Computed values

GaV3C2 (P63/mmc, No. 194) / r²SCAN / total spin moment per formula unit 0.00 μB
PdPt3Mn (Imm2, No. 44) / r²SCAN (remark: not the ground state) / total magnetic moment 4.69 μB per formula unit
IrRuCo2Sc2 (C2/m, No. 12) / PBEsol (remark: another spin order may be lower) / total magnetic moment 0.74 μB per formula unit
Ti2Ta3CN4 (P-6m2, No. 187) / HSE06 (remark: another spin order may be lower) / total spin moment 1.31 μB per formula unit
Rh4Ga4Cu6YLaO24 (P23, No. 195) / r²SCAN / magnetic moment 0.00 μB/formula unit
IrFe3N (Pm-3m, No. 221) / r2SCAN-L / magnetic moment 7.93 μB per formula unit
NiPt2Co3 (P3m1, No. 156) / LDA (remark: another spin order may be lower) / net moment 6.43 μB/formula unit
CaPdSb (Pnma) / r²SCAN / total spin moment 0.00 μB/formula unit
Ni2Cu7Te12 (Pm, No. 6) / r2SCAN+rVV10 / magnetic moment 0.00 μB/formula unit
AuFeLa3 (C2/m, No. 12) / WC (remark: other calculations of this phase find no net moment) / total spin moment 1.42 μB per formula unit
stannite-type InMn2CuSe4 (I-42m, No. 121) / r2SCAN+rVV10 / total magnetic moment per formula unit 0.00 μB
TlRh2Mg (Fm-3m, No. 225) / r²SCAN / magnetic moment per formula unit 0.00 μB